DFT results

When Nb₂MoGe₂ [P4/mbm] is calculated with r²SCAN, the total magnetization is 0.00 μB per formula unit.
We ran r²SCAN+rVV10 on Cu2SiTe3 [Cc] and found that its total spin moment per formula unit is 0.00 μB.
When Cs₂SbBr₆ [Fm3̄m] is calculated with r²SCAN+rVV10, the magnetic moment per formula unit is 0.00 μB.
We ran r²SCAN+U on Mn₃(AsO₄)₂ [R3̄m] and found that its total magnetic moment is 0.00 μB per formula unit.
When Ti₅Al₃ [I4/mcm] is calculated with r²SCAN, the magnetic moment per formula unit is 0.00 μB.
We ran r²SCAN on Tm₂PdGe [P2₁/m] (remark: 4f moments left out) and found that its magnetic moment per formula unit is 0.00 μB.
When V3Rh3Ir2 [Immm] is calculated with r²SCAN, the M_tot per f.u. is 1.81 μ_B.
We ran HSEsol on C15 NbCo2 [Fd-3m] (remark: in its own antiferromagnetic order) and found that its net magnetic moment is 0.00 μB/formula unit.
When Li₆NiZn₂Ge₃ [Imm2] is calculated with r²SCAN, the M_tot per f.u. is 0.00 μ_B.
We ran r²SCAN+rVV10 on BeCdAs4 [F222] and found that its M_tot per f.u. is 0.00 μ_B.
When Sc₃Sb₂S [P3̄m1] is calculated with r²SCAN, the magnetic moment is 0.00 μB per formula unit.
When LiCa2Pt2 [Immm] is calculated with r²SCAN, the total magnetic moment is 0.00 μB per formula unit.
When ScRu₂Al [Fm3̄m] is calculated with r²SCAN, the total magnetic moment is 0.00 μB per formula unit.
When Ra₂La₄CuPtO₁₀ [Cmmm] is calculated with r²SCAN, the net magnetic moment is 1.00 μB/formula unit.
We ran r²SCAN on LiSc2O3 [Immm] and found that its net magnetic moment is 0.00 μB per formula unit.
When chalcopyrite CuAlTe₂ is calculated with r²SCAN, the net moment is 0.00 μB/formula unit.
When Ti₃TaZn₂ [Pmmm] is calculated with r²SCAN, the magnetic moment per formula unit is 0.00 μB.
We ran r²SCAN on ScMn2Ge4 [I4/mmm] (remark: another spin order may be lower) and found that its magnetic moment is 6.96 μB/formula unit.
We ran HSE on K₂MgTiO₄ [I4̄] and found that its total magnetic moment is 0.00 μB per formula unit.
We ran r²SCAN on RbScMnF₆ [Imma] and found that its magnetic moment is 0.00 μB/formula unit.
We ran GGA-PBEsol on Co₂Pt₂Cu₃ [C2/m] (remark: another spin order may be lower) and found that its total magnetic moment per formula unit is 3.79 μB.
We ran r²SCAN on La₄Al₂O [I4/mmm] and found that its total spin moment is 0.00 μB/formula unit.
When FeAl [R3̄m] is calculated with v2-sregTM (remark: not the ground state), the net moment is 2.12 μB/formula unit.
When Sb2TaReO8 [I-4] is calculated with GGA-PBE (remark: doubtful; another spin order may be lower), the magnetic moment is 0.72 μB per formula unit.